DFT results

formula	symmetry	case	method	remark	computed E<sub>g</sub> [eV]	lab value
CrB-type YGe	Cmcm, orthorhombic	-	r²SCAN+SOC	-	0.00	band gap = 0 eV (metallic, no gap)
Mg<sub>3</sub>Zn<sub>5</sub>S<sub>6</sub>Se<sub>2</sub>	P3m1, trigonal	-	hybrid DFT (HSE06)	-	2.83	-
YPdZn	Cmcm, orthorhombic	-	hybrid DFT (HSE06)	-	0.00	-
MgCdS<sub>2</sub>	R3m, rhombohedral	-	hybrid DFT (HSE06)	-	2.95	-
Li2TeO3	C2/c	-	hybrid DFT (HSE06)	-	4.75	-
LiInTe2	Pna21	-	GW (G0W0 from r²SCAN)	-	2.78	LiInTe2 (chalcopyrite, I-42d): band gap = 1.46 eV
BeCu<sub>2</sub>SnSeS<sub>3</sub>	P1, triclinic	under an applied pressure of 5 GPa	hybrid DFT (HSE06)	-	1.83	-
ZrIrGa	Pnma	-	DFT (r2SCAN)	-	0.00	-
Ra<sub>2</sub>LaOsO<sub>6</sub>	Fm-3m, cubic	biaxial ε<sub>∥</sub> = +1%, (001) plane	hybrid DFT (HSE06)	-	1.88	-
RbKLiP	P6<sub>3</sub>mc, hexagonal	-	DFT-PBEsol	-	0.29	-
RbHg<sub>4</sub>P<sub>2</sub>Bi	R-3m, rhombohedral	-	hybrid DFT (HSE06)	-	0.00	-
SnHg<sub>5</sub>S<sub>3</sub>TeSe<sub>2</sub>	Cm, monoclinic	fixed SnPb<sub>5</sub>S<sub>3</sub>TeSe<sub>2</sub> cell	DFT-PBEsol	doubtful: the gap is so narrow that the bands may be crossed or inverted	0.04	-
PdTiO<sub>4</sub>	I4<sub>1</sub>md, tetragonal	-	hybrid DFT (HSE06)	-	2.16	-
Cs<sub>2</sub>Rb<sub>2</sub>HgSb<sub>2</sub>	R-3m, rhombohedral	-	RS-DDH	-	1.60	-
C<sub>7</sub>H<sub>2</sub>BrCl<sub>2</sub>N	P2<sub>1</sub>/c, monoclinic	-	hybrid DFT (HSE06)	-	4.24	-
Rb<sub>3</sub>Pu<sub>2</sub>Br<sub>8</sub>	C2/m, monoclinic	-	r²SCAN+U	-	0.00	-